Simulation summary

Calculations on a (100)-oriented surface of Ba2InSn [#11] (Sn-terminated, with Ba beneath) with r2SCAN meta-GGA yield a vertical relaxation of surface tin (negative towards the centre of the slab) of -0.41 Å.
With r2SCAN meta-GGA, we obtain for a (101)-oriented surface of GdPS [#62] (Gd-terminated, with Gd and S beneath) a vertical relaxation of surface gadolinium (negative towards the centre of the slab) of -0.33 Å.
With r2SCAN+rVV10, we obtain for a (010)-oriented surface of CsFe2Se3 [#63] (Cs-terminated, with Se beneath) a vertical relaxation of surface cesium (negative towards the centre of the slab) of -0.20 Å.
With r2SCAN meta-GGA, we obtain for the (110) surface of antiperovskite Mn3PtN [Pm-3m] (ending in half a plane of Mn over MnPtN) a vertical relaxation of surface manganese (negative towards the centre of the slab) of -0.29 Å.